Computed values

Calculations on La₂O₂Se [P-3m1, trigonal] with DFT (r2SCAN) yield a gap slope with pressure of 19.3 meV/GPa, a computed gap slope with log volume of -1.88 eV, a computed least direct gap slope with log volume of -2.77 eV and a hydrostatic bulk modulus of 97.5 GPa.

With DFT (r2SCAN), we obtain for FeRh₈ intermetallic [I4/mmm, tetragonal] a permittivity at 633 nm (ε1) of -36 and a permittivity at 633 nm (ε2) of 34.